Simulation summary

At the GGA-PBEsol level, NaKPdC2 [P3m1] shows a unit cell volume (5 atoms) of 105.8 Å³ and a volume per atom of 21.16 Å³.
At the GGA-PBEsol level, monoclinic Cd$_5$SSe$_2$Te$_2$ [#8] shows a unit cell volume of 592.4 Å³ and a number of atoms in the cell of 20.
According to r²SCAN, Pb7C3 [Imm2] has a unit cell volume (Z = 2) of 524.9 Å³.
According to PET-MAD-S 1.6+D3(BJ) (machine-learned potential), hexagonal AlBP$_2$ [#187] has a unit cell volume (4 atoms) of 82.15 Å³.
At the GGA-PBE level, monoclinic S [#12] (remark: doubtful) shows a unit cell volume (6 atoms) of 119.1 Å³.
At the HSE level, CsNaLi2Lu2O5 [Cmcm] shows a unit cell volume of 607.2 Å³, a number of atoms in the cell of 44 and a volume per atom of 13.80 Å³.
According to r2SCAN+rVV10, rhombohedral TlAgSr$_2$Br$_6$ [#146] has a unit cell volume (hexagonal axes, Z = 3) of 1047 Å³.
According to GGA-PBEsol, CuAu-ordered CuInS2 [P-4m2] has a unit cell volume of 83.07 Å³ and a number of atoms in the cell of 4.
At the r²SCAN level, tetragonal La$_2$RhGa$_{10}$ [#139] shows a unit cell volume of 503.9 Å³, a number of atoms in the cell of 26 and a volume per atom of 19.38 Å³.
At the GGA-PBEsol level, rhombohedral NaY$_2$FeO$_6$ [#148] shows a unit cell volume (hexagonal axes) of 350.9 Å³ and a number of atoms in the cell of 30.
At the MACE-MPA-0 (machine-learned potential) level, orthorhombic IrNiGeSi [#26] shows a unit cell volume of 112.7 Å³ and a number of atoms in the cell of 8.
According to PW91, CaIn2Si2 [P4mm] has a unit cell volume of 141.9 Å³, a number of formula units Z of 1 and a volume per atom of 28.38 Å³.
According to HSE, trigonal Ba$_2$Ag$_6$In [#164] has a unit cell volume (Z = 1) of 231.0 Å³.
According to vdW-DF2, hexagonal Zr$_6$CuGa$_2$ [#189] has a unit cell volume of 193.3 Å³, a number of formula units Z of 1 and a volume per atom of 21.48 Å³.
At the GGA-PBE level, hexagonal MnHI [#194] shows a unit cell volume of 155.3 Å³ and a number of formula units Z of 2.
At the r²SCAN level, monoclinic InAlSnCl$_6$ [#7] shows a unit cell volume of 598.9 Å³ and a number of formula units Z of 2.
At the SevenNet-0 (machine-learned potential) level, RuNi3Ge3Si [Pm] (remark: doubtful: it relaxed to a cell whose proportions differ from the given one's by over 8%) shows a unit cell volume of 109.2 Å³ and a number of atoms in the cell of 8.
According to GGA-PBEsol, monoclinic HfTiO$_4$ [#7] (remark: doubtful: the pseudopotential, basis or grid may have caused an error) has a unit cell volume of 129.3 Å³ and a number of atoms in the cell of 12.
According to PET-OMat-S (machine-learned potential), rhombohedral HfTaCN [#160] has a unit cell volume (hexagonal axes) of 138.4 Å³ and a number of formula units Z of 3.
According to SevenNet-l3i5 (machine-learned potential), triclinic SnCdZn$_2$O$_4$ [#1] has a unit cell volume (8 atoms) of 118.9 Å³.
According to PET-OMat-S (machine-learned potential), TaNbPd3 [P4mm] has a unit cell volume of 164.2 Å³, a number of formula units Z of 2 and a volume per atom of 16.42 Å³.
According to r2SCAN+D3(BJ), cinnabar (HgS) [#154] has a unit cell volume (Z = 3) of 144.4 Å³.
According to r²SCAN, Sr8In2P [C2/m] has a unit cell volume (22 atoms) of 986.0 Å³.
According to GGA-PBEsol, orthorhombic Be$_2$PN$_3$ [#36] has a unit cell volume of 187.2 Å³ and a number of atoms in the cell of 24.
At the DFT-LDA level, CaCdZn10 [P6/mmm] shows a unit cell volume of 179.8 Å³ and a number of atoms in the cell of 12.
At the HSE06+D3(BJ) level, triclinic PtTeSeS$_3$ [#1] shows a unit cell volume (6 atoms) of 127.2 Å³.
According to rVV10, monoclinic SnSeS$_4$ [#10] has a unit cell volume (Z = 1) of 136.4 Å³.
At the r²SCAN level, orthorhombic La$_2$ZrS$_5$ [#62] shows a unit cell volume of 710.1 Å³ and a number of formula units Z of 4.
At the revPBE level, Na2Te [Fm-3m] shows a unit cell volume of 412.2 Å³ and a number of atoms in the cell of 12.
At the MACE-MPA-0 (machine-learned potential) level, CoIrSi2 [P21] shows a unit cell volume (8 atoms) of 96.91 Å³.
At the r²SCAN level, hexagonal Ag$_6$ZnGa [#187] shows a unit cell volume of 133.5 Å³, a number of atoms in the cell of 8 and a volume per atom of 16.69 Å³.
At the r²SCAN level, rhombohedral SrPbSTe [#160] shows a unit cell volume (hexagonal axes) of 380.8 Å³ and a number of formula units Z of 3.